Calculated properties

## tetragonal TiMoN (I-4m2)
PET-OMat-S (machine-learned potential) results
volume of the unit cell (Z = 4): 148.3 Å³

## monoclinic KSbP2Se6 (P2_1)
r2SCAN+rVV10 results
volume of the unit cell (20 atoms): 549.0 Å³

## tetragonal Hf2RhHg3 (P4mm)
MS2 results
volume of the unit cell: 116.1 Å³
number of formula units Z: 1
volume per atom: 19.35 Å³

## orthorhombic MnFeCo2Pb2 (Pmc2_1)
MACE-MPA-0 (machine-learned potential) results
volume of the unit cell: 194.4 Å³
number of atoms in the cell: 12

## Al2Mo3O12 (Ia-3d)
r2SCAN+U+rVV10 results
volume of the unit cell (136 atoms): 1881 Å³
volume per atom: 13.83 Å³

## monoclinic TaNb2VO10 (Cm)
DFT-r2SCAN results
volume of the unit cell (28 atoms): 370.4 Å³

## tetragonal ordered Mg0.5Zn0.5Cl2 (I-4)
rev-vdW-DF2 results
volume of the unit cell: 311.2 Å³
number of atoms in the cell: 12

## PbHfF7 (P1)
DFT-r2SCAN results
volume of the unit cell: 273.4 Å³
number of formula units Z: 2
volume per atom: 15.19 Å³

## HfAu8 (I4/mmm)
DFT-r2SCAN results
volume of the unit cell: 322.1 Å³
number of atoms in the cell: 18

## orthorhombic Ga2AlN3 (Imm2)
PET-OMat-S (machine-learned potential) results
volume of the unit cell: 136.5 Å³
number of formula units Z: 2
volume per atom: 11.37 Å³

## Y5ScIr3Pd3 (Imm2)
MACE-MPA-0 (machine-learned potential) results
volume of the unit cell: 488.3 Å³
number of atoms in the cell: 24

## orthorhombic LaInO3
DFT-PBE results
volume of the unit cell: 289.5 Å³
number of formula units Z: 4

## orthorhombic TaNb4Mo (Cmmm)
DFT-r2SCAN results
volume of the unit cell: 210.5 Å³
number of formula units Z: 2
volume per atom: 17.54 Å³

## rhombohedral Ca3LuNiO6 (R-3c)
PBE+U results
volume of the unit cell (hexagonal axes, 66 atoms): 821.7 Å³
volume per atom: 12.45 Å³

## rhombohedral Sc2AsO (R-3m)
TM results
volume of the unit cell (hexagonal axes): 184.1 Å³
number of atoms in the cell: 12
volume per atom: 15.34 Å³

## orthorhombic Rh2Sn (Pnma)
DFT-r2SCAN results
volume of the unit cell: 189.4 Å³
number of formula units Z: 4
volume per atom: 15.78 Å³

## ZrSnO4 (P-421m)
MACE-MPA-0+D3(BJ) (machine-learned potential) results
volume of the unit cell: 153.5 Å³
number of formula units Z: 2
volume per atom: 12.79 Å³

## tetragonal CaCrF4 (I4/mcm)
DFT-PBE results
volume of the unit cell: 324.7 Å³
number of atoms in the cell: 24

## GaAl4As5 (I-4)
DFT-PBE results
volume of the unit cell: 471.8 Å³
number of formula units Z: 2

## tetragonal La2AsSe (P4/mmm)
r2SCAN+rVV10 results
volume of the unit cell (4 atoms): 114.8 Å³

## cubic BaSrTiSnO6 (F-43m)
WC results
volume of the unit cell (Z = 4): 524.2 Å³

## orthorhombic TiRuO4 (Cmmm)
PET-OMat-S (machine-learned potential) results
volume of the unit cell: 129.7 Å³
number of atoms in the cell: 12
volume per atom: 10.81 Å³

## trigonal Ga2BSbAs2 (P3m1)
DFT-PBEsol results
volume of the unit cell: 126.2 Å³
number of atoms in the cell: 6

## NaIn3 (Pm-3m)
DFT-PBEsol results
volume of the unit cell (Z = 1): 98.96 Å³